C20H18I4N4O2 (space group No. 2) by r2SCAN+rVV10 shifted to the HSE06 gap => optical dielectric constant 8.89, birefringence Δn at long wavelengths 2.837, double refraction for 589 nm light 1.904, E_onset (direct absorption, α = 1/μm) 0.83 eV, calculated onset energy in excess of the band gap E_g 0.00 eV
CoNi4MgO8 (space group No. 2) by HSE06 => optical dielectric constant 5.55, refraction index 2.36, refractive index anisotropy (Δn) 0.669, electronic zero-frequency reflectivity R(0) 0.163, electronic dipole polarizability 20.1 Å³ per formula unit
ZnAg2SiS4 (space group No. 31) by HSE06 => optical dielectric constant 5.42, refraction index 2.33, refractive index anisotropy (Δn) 0.087, electronic zero-frequency reflectivity R(0) 0.159, electronic dipole polarizability 23.6 Å³ per formula unit
Rh2O3(II)-type In2O3 by r2SCAN => optical dielectric constant 4.68, ionic dielectric constant 8.86, refraction index 2.16, refractive index anisotropy (Δn) 0.018, electronic zero-frequency reflectivity R(0) 0.135, electronic dipole polarizability 8.12 Å³ per formula unit [observed: In2O3 (Ia-3): electronic permittivity = 4.5, refractive index = 1.95 (at 1250 nm)]